Computed values

formula & space group & method & result \\
\hline
ScTeSe₄ & C2/m, no. 12 & vdW-DF3-opt2 & unit cell volume (Z = 2) 307.3 Å³; volume per atom 25.61 Å³ \\
Sn₂SO₃ & R3̄m, no. 166 & DFT (PBEsol) & unit cell volume (hexagonal axes, Z = 6) 592.4 Å³ \\
W₃Ru₃Al₂Si & P6̄, no. 174 & PET-OMat-S (machine-learned potential) & unit cell volume 132.4 Å³; number of formula units Z 1 \\
ordered PbS₀.₅Se₀.₅ & P4/mmm, no. 123 & DFT (r2SCAN) & unit cell volume (4 atoms) 112.5 Å³; volume per atom 28.11 Å³ \\
InAl₃Sb₂As₂ & P4̄m2, no. 115 & PBE+D3(BJ) & unit cell volume 217.2 Å³; number of formula units Z 1 \\
BaYMn₂O₅ & P4/nmm, no. 129 & PBE+U & unit cell volume 244.1 Å³; number of formula units Z 2; volume per atom 13.56 Å³ \\
AgCu₂AsTe₄ & Pmn2₁, no. 31 & DFT (PBEsol) & unit cell volume (16 atoms) 435.1 Å³; volume per atom 27.20 Å³ \\
Sr₃CoRuO₆ & C2/c, no. 15 & r2SCAN+U & unit cell volume 596.2 Å³; number of formula units Z 4 \\
Hf2Zr3O10 & R-3m & DFT (PBE) & unit cell volume (hexagonal axes) 497.4 Å³; number of atoms in the cell 45 \\
MgRu₂O₅ & P1̄, no. 2 & DFT (r2SCAN) & unit cell volume 172.2 Å³; number of atoms in the cell 16 \\
BaZn₂Ni & R3m, no. 160 & HSEsol & unit cell volume (hexagonal axes) 266.0 Å³; number of atoms in the cell 12 \\
Cd6BeTe7 & R3m & DFT (r2SCAN) & unit cell volume (hexagonal axes) 1409 Å³; number of formula units Z 3 \\
CuSc₆Se₅ & C2/m, no. 12 & DFT (r2SCAN) & unit cell volume (Z = 2) 487.0 Å³ \\
Ir₂Pt & P3̄m1, no. 164 & rMS-RPBEl & unit cell volume 42.94 Å³; number of atoms in the cell 3 \\
3R-YCuO₂ & - & PBE+U & unit cell volume (hexagonal axes, 12 atoms) 189.4 Å³; volume per atom 15.78 Å³ \\
Cd₃Se₂Te & I4̄m2, no. 119 & DFT (PBEsol) & unit cell volume (12 atoms) 361.9 Å³ \\
In₆Al₂O & Fm3̄m, no. 225 & DFT (r2SCAN) & unit cell volume (36 atoms) 814.8 Å³; volume per atom 22.63 Å³ \\
Ag₆S₂F₃ & P1̄, no. 2 & DFT (r2SCAN) & unit cell volume 189.2 Å³; number of formula units Z 1 \\
nitrogen dioxide & P2₁/m, no. 11 & r2SCAN+D4 & unit cell volume (12 atoms) 153.7 Å³ \\
ordered Mg₀.₄Cd₀.₆S₀.₆Se₀.₄ & R3m, no. 160 & PET-OMat-S (machine-learned potential) & unit cell volume (hexagonal axes, 30 atoms) 791.2 Å³; volume per atom 26.37 Å³ \\
NaNbOCl₄ & C2, no. 5 & rVV10 & unit cell volume (14 atoms) 321.2 Å³ \\
Hg₂SSe & P4̄m2, no. 115 & DFT (PBE) & unit cell volume 115.6 Å³; number of formula units Z 1 \\
Li₂(N₃)Cl & Pmn2₁, no. 31 & DFT (PBE) & unit cell volume 219.5 Å³; number of formula units Z 2 \\
AlGa3S4F4 & P3m1 & HSE06+D3(BJ) & unit cell volume (12 atoms) 227.1 Å³; volume per atom 18.93 Å³ \\